DFT results

Au1 Co1 Ge2 Mn2 (P$\bar{6}$m2)
functional: r²SCAN
remark: not the ground state
total spin moment: 8.47 μB per formula unit